[PBEsol+DMFT] V₃SnGe₅ [#5]: linear specific heat coefficient γ = 25.785 mJ/(mol K²)